Fe6NiGe6 (Immm) by r2SCAN meta-GGA -> ρλ along the worst axis 44.4 ×10⁻¹⁶ Ω m²
ditungsten trinitride (Cm) by r2SCAN meta-GGA -> ρλ along the worst axis 319 ×10⁻¹⁶ Ω m²
Ce2SnO2 (I4/mmm) by r2SCAN meta-GGA -> ρλ along the worst axis 273 ×10⁻¹⁶ Ω m²
MgPtIn5 (P4/mmm) by r2SCAN meta-GGA -> ρλ along the worst axis 12.8 ×10⁻¹⁶ Ω m²
Sr3Pd4P4 (Pmmm) by r2SCAN meta-GGA -> ρλ along the worst axis 41.4 ×10⁻¹⁶ Ω m²
Ti2Mn3Fe (R-3m) by r2SCAN meta-GGA -> ρλ along the worst axis 22.1 ×10⁻¹⁶ Ω m², current spin polarization -2 %
CrPd5Cu4 (P4/mmm) by r2SCAN meta-GGA -> ρλ along the worst axis 22.4 ×10⁻¹⁶ Ω m²
NaLi2Ru6O12 (P-6) by r2SCAN meta-GGA -> ρλ along the worst axis 327 ×10⁻¹⁶ Ω m², current spin polarization -35 %
Y3IrPd2Al3 (P-62m) by r2SCAN meta-GGA -> ρλ along the worst axis 30.3 ×10⁻¹⁶ Ω m²
Sc7Pt2Se2 (Imm2) by r2SCAN meta-GGA -> ρλ along the worst axis 143 ×10⁻¹⁶ Ω m², current spin polarization 17 %
Pt5Zn4Al (P4/mmm) by r2SCAN meta-GGA -> ρλ along the worst axis 14.3 ×10⁻¹⁶ Ω m²
MgMnAu4 (P4/mmm) by r2SCAN meta-GGA -> ρλ along the worst axis 25.1 ×10⁻¹⁶ Ω m²
MnRuZn2 (I4/mmm) by r2SCAN meta-GGA -> ρλ along the worst axis 12.7 ×10⁻¹⁶ Ω m², current spin polarization 53 %
Ba3ScIr2O9 (P-3m1) by r2SCAN meta-GGA -> ρλ along the worst axis 77.7 ×10⁻¹⁶ Ω m², current spin polarization -100 %
SmPdP (P63/mmc) by r2SCAN meta-GGA -> ρλ along the worst axis 63.5 ×10⁻¹⁶ Ω m²
BiCr4Se8 (R-3m) by r2SCAN meta-GGA -> ρλ along the worst axis 132 ×10⁻¹⁶ Ω m², current spin polarization 76 %
V2MoAl (P4/mmm) by r2SCAN meta-GGA -> ρλ along the worst axis 43.0 ×10⁻¹⁶ Ω m²
Pd3PtAl4 (R3) by r2SCAN meta-GGA -> ρλ along the worst axis 23.8 ×10⁻¹⁶ Ω m²
SrAgZn2 (R3m) by r2SCAN meta-GGA -> ρλ along the worst axis 28.0 ×10⁻¹⁶ Ω m²
Ca2Pt2Cu (Immm) by r2SCAN meta-GGA -> ρλ along the worst axis 25.8 ×10⁻¹⁶ Ω m²
Sr2PdGa2 (C2/m) by r2SCAN meta-GGA -> ρλ along the worst axis 52.9 ×10⁻¹⁶ Ω m²
MgHf2Au2 (P4/mbm) by r2SCAN meta-GGA -> ρλ along the worst axis 31.5 ×10⁻¹⁶ Ω m²
CoPd12Cu3 (P4/mmm) by r2SCAN meta-GGA -> ρλ along the worst axis 9.63 ×10⁻¹⁶ Ω m², current spin polarization 28 %
Hf2TiAgN (P4/mmm) by r2SCAN meta-GGA -> ρλ along the worst axis 25.8 ×10⁻¹⁶ Ω m²
Sc3Zr3MnTe2 (P-62m) by r2SCAN meta-GGA -> ρλ along the worst axis 50.3 ×10⁻¹⁶ Ω m², current spin polarization 35 %
ZrNi2In5 (I4/mmm) by r2SCAN meta-GGA -> ρλ along the worst axis 28.4 ×10⁻¹⁶ Ω m²
YPd2Sn (P63/mmc) by r2SCAN meta-GGA -> ρλ along the worst axis 21.7 ×10⁻¹⁶ Ω m²
SrPt2AlSi (I-4m2) by r2SCAN meta-GGA -> ρλ along the worst axis 33.7 ×10⁻¹⁶ Ω m²
Th7Ni3 (P6_3mc) by r2SCAN meta-GGA -> ρλ along the worst axis 26.1 ×10⁻¹⁶ Ω m²
NdCo4B4 (P4_2/n) by r2SCAN meta-GGA -> ρλ along the worst axis 43.0 ×10⁻¹⁶ Ω m²
Sr2Ag4ZnGa3 (P-4m2) by r2SCAN meta-GGA -> ρλ along the worst axis 20.0 ×10⁻¹⁶ Ω m²
ZnGa2Al2 (Ibam) by r2SCAN meta-GGA -> ρλ along the worst axis 13.6 ×10⁻¹⁶ Ω m²